Q: What does r2SCAN give for a (100) slab of YCa$_2$SrS$_4$ (P2/m) (top layer a half-occupied layer of Ca, then 2 S)?
A: The mean tensile surface stress (τ$_{11}$ + τ$_{22}$)/2 is -0.4 N/m.